{"compound": "CaIr3Si2", "space_group": "Imma", "method": "DFT (r2SCAN)", "unit cell volume (24 atoms) [Å³]": 385.7}